Calculated properties

Q: What does DFT (r2SCAN) give for BaGa4O7 (barium gallium oxide) (P63/m)?
A: The energy above the convex hull is 0.0 meV/atom, the cohesive energy per atom is 5.09 eV per atom and the mass density is 5.73 g/cm³.

Task: estimate the r2SCAN+rVV10 result for C9H10N2O5 (P-1).
Answer: energy above the convex hull 172 meV/atom, cohesive energy per atom 4.96 eV per atom and mass density 1.64 g/cm³

Task: estimate the r2SCAN+rVV10 result for Er6CoBr10 (P-1) (remark: 4f levels left out).
Answer: energy above the convex hull 0.0 meV/atom, mass density 6.24 g/cm³ and non-4f contribution to the total magnetic moment 1 μB per formula unit

Q: What does r2SCAN+rVV10 give for C8H10KNO6S (P-1)?
A: The energy above the convex hull is 157 meV/atom, the cohesive energy per atom is 4.75 eV per atom and the mass density is 1.77 g/cm³.

Q: What does r2SCAN+U give for Ba2NiF6 (barium nickel fluoride) (I4/mmm)?
A: The energy above the convex hull is 6 meV/atom and the mass density is 5.54 g/cm³.

Q: What does r2SCAN+rVV10 give for CsK2Np3S8 (cesium potassium neptunium sulfide) (Pc)?
A: The energy above the convex hull is 114 meV/atom, the cohesive energy per atom is 4.62 eV per atom, the mass density is 4.38 g/cm³ and the formation energy per atom including spin-orbit coupling is -1.618 eV per atom.

Task: estimate the r2SCAN+rVV10 result for Tl3Bi2Cl9 (thallium bismuth chloride) (P321).
Answer: energy above the convex hull 57 meV/atom, cohesive energy per atom 2.92 eV per atom, mass density 5.12 g/cm³ and formation energy per atom including spin-orbit coupling -1.111 eV per atom

Task: estimate the r2SCAN+U result for Rb2VO(P2O7) (P212121).
Answer: energy above the convex hull 0.0 meV/atom and mass density 3.27 g/cm³

Task: estimate the DFT (r2SCAN) result for Ga2Al2GeO8 (C2/m).
Answer: energy above the convex hull 5 meV/atom, cohesive energy per atom 5.53 eV per atom and mass density 4.91 g/cm³

Task: estimate the DFT (r2SCAN) result for Nd3Cu3Sb4 (neodymium copper antimonide) (I-43d) (remark: 4f levels left out).
Answer: energy above the convex hull 0.0 meV/atom, mass density 7.96 g/cm³ and formation energy per atom including spin-orbit coupling -0.884 eV per atom

Task: estimate the r2SCAN+rVV10 result for PbIn2PaCl8 (lead indium protactinium chloride) (P2/m).
Answer: energy above the convex hull 68 meV/atom, cohesive energy per atom 3.74 eV per atom, mass density 4.17 g/cm³ and formation energy per atom including spin-orbit coupling -1.560 eV per atom

Q: What does r2SCAN+U+rVV10 give for Mn3GeCl8 (R-3m)?
A: The energy above the convex hull is 26 meV/atom and the mass density is 3.06 g/cm³.

Task: estimate the r2SCAN+rVV10 result for Rb3La3PaSe8 (rubidium lanthanum protactinium selenide) (R-3m).
Answer: energy above the convex hull 22 meV/atom, cohesive energy per atom 4.90 eV per atom, mass density 4.81 g/cm³ and formation energy per atom including spin-orbit coupling -1.986 eV per atom

Q: What does r2SCAN+rVV10 give for Ac2MgN2I2 (I4/mmm)?
A: The energy above the convex hull is 0.0 meV/atom, the cohesive energy per atom is 4.69 eV per atom, the mass density is 7.09 g/cm³ and the formation energy per atom including spin-orbit coupling is -1.535 eV per atom.

Q: What does r2SCAN+U give for Cs2ZnFe3F12 (cesium zinc iron fluoride) (C2/m)?
A: The energy above the convex hull is 2 meV/atom and the mass density is 4.21 g/cm³.

Q: What does r2SCAN+rVV10 give for CsLiTiSe3 (cesium lithium titanium selenide) (Cmcm)?
A: The energy above the convex hull is 26 meV/atom, the cohesive energy per atom is 4.00 eV per atom and the mass density is 4.37 g/cm³.

Task: estimate the r2SCAN+U+rVV10 result for CrIrBr6 (C2).
Answer: energy above the convex hull 7 meV/atom, mass density 5.70 g/cm³ and formation energy per atom including spin-orbit coupling -0.682 eV per atom

Task: estimate the r2SCAN+U+rVV10 result for CaMn3Cl8 (calcium manganese chloride) (R-3m).
Answer: energy above the convex hull 20 meV/atom and mass density 2.82 g/cm³

Task: estimate the r2SCAN+rVV10 result for BaMnGeS4 (Fdd2).
Answer: energy above the convex hull 0.0 meV/atom, cohesive energy per atom 4.44 eV per atom and mass density 3.63 g/cm³

Task: estimate the DFT (r2SCAN) result for Ho2Cu2O2SeS (P4mm) (remark: 4f levels left out).
Answer: energy above the convex hull 43 meV/atom and mass density 8.03 g/cm³

Task: estimate the r2SCAN+rVV10 result for C10H22N2O4Zn (C2/c).
Answer: energy above the convex hull 107 meV/atom, cohesive energy per atom 4.26 eV per atom and mass density 1.58 g/cm³

Task: estimate the DFT (r2SCAN) result for Cs2NaCmF6 (Fm-3m).
Answer: energy above the convex hull 7 meV/atom, cohesive energy per atom 4.62 eV per atom, mass density 5.61 g/cm³, total magnetization 7 μB per formula unit and formation energy per atom including spin-orbit coupling -3.459 eV per atom

Task: estimate the r2SCAN+rVV10 result for Cd3Ge5Cl16 (Cm).
Answer: energy above the convex hull 54 meV/atom, cohesive energy per atom 2.97 eV per atom and mass density 3.20 g/cm³

Q: What does r2SCAN+rVV10 give for CsCrSnS4 (cesium chromium tin sulfide) (Pm)?
A: The energy above the convex hull is 0.0 meV/atom, the cohesive energy per atom is 3.92 eV per atom, the mass density is 3.84 g/cm³ and the formation energy per atom including spin-orbit coupling is -1.015 eV per atom.

Task: estimate the DFT (r2SCAN) result for Ba6Mg7H26 (barium magnesium hydride) (Immm).
Answer: energy above the convex hull 0.0 meV/atom, cohesive energy per atom 2.67 eV per atom and mass density 3.31 g/cm³

Task: estimate the DFT (r2SCAN) result for Ag4RhF7 (silver rhodium fluoride) (C2/m).
Answer: energy above the convex hull 66 meV/atom, cohesive energy per atom 3.27 eV per atom and mass density 6.59 g/cm³

Q: What does r2SCAN+U give for Rb8Ni3O8 (rubidium nickel oxide) (C2/m)?
A: The energy above the convex hull is 25 meV/atom and the mass density is 3.74 g/cm³.

Task: estimate the DFT (r2SCAN) result for Ca3Sm2UP6 (calcium samarium uranium phosphide) (C2/m) (remark: 4f levels left out).
Answer: energy above the convex hull 34 meV/atom and mass density 4.84 g/cm³

Q: What does r2SCAN+rVV10 give for CsNaRuBr6 (cesium sodium ruthenium bromide) (C2)?
A: The energy above the convex hull is 93 meV/atom, the cohesive energy per atom is 2.95 eV per atom and the mass density is 3.69 g/cm³.

Q: What does DFT (r2SCAN) give for Li3HoEr2Se6 (lithium holmium erbium selenide) (C2/m) (remark: 4f levels left out)?
A: The energy above the convex hull is 0.0 meV/atom and the mass density is 6.06 g/cm³.

Q: What does DFT (r2SCAN) give for CaMgB14 (calcium magnesium boride) (Imma)?
A: The energy above the convex hull is 22 meV/atom, the cohesive energy per atom is 5.92 eV per atom and the mass density is 2.75 g/cm³.

Task: estimate the r2SCAN+U result for FrCuFeF6 (francium copper iron fluoride) (P1).
Answer: energy above the convex hull 0.0 meV/atom, mass density 5.32 g/cm³ and formation energy per atom including spin-orbit coupling -2.511 eV per atom